When ZrCoBe (Cmcm, orthorhombic) is calculated with r²SCAN, the volume of the unit cell (12 atoms) is 162.2 Å³.
We ran r²SCAN on La₃ZrPd₁₂ (Im3̄m, cubic) and found that its unit cell volume is 572.5 Å³, its number of formula units Z is 2 and its volume per atom is 17.89 Å³.